Calculated properties

DFT-r2SCAN run on SrAgP (#194), calculated at 600 K finished: cubic anharmonicity of the forces at classical thermal amplitudes as a percentage of the harmonic term = 30, 100 × τ_4ph⁻¹/τ_total⁻¹ for heat-carrying modes = 25, percentage contribution of tunneling to thermal conductivity = 7
DFT-r2SCAN run on half-Heusler HfRhSb (F-43m), at 600 K finished: cubic anharmonicity of the forces at classical thermal amplitudes as a percentage of the harmonic term = 18, 100 × τ_4ph⁻¹/τ_total⁻¹ for heat-carrying modes = 8, percentage contribution of tunneling to thermal conductivity = 1
DFT-r2SCAN run on La₄MnOSe₆ (#186), calculated at 300 K finished: cubic anharmonicity of the forces at classical thermal amplitudes as a percentage of the harmonic term = 17, 100 × τ_4ph⁻¹/τ_total⁻¹ for heat-carrying modes = 17, percentage contribution of tunneling to thermal conductivity = 43
r2SCAN+U run on ScCrTeO₆ (#163), calculated at 300 K finished: cubic anharmonicity of the forces at classical thermal amplitudes as a percentage of the harmonic term = 13, 100 × τ_4ph⁻¹/τ_total⁻¹ for heat-carrying modes = 2, percentage contribution of tunneling to thermal conductivity = 2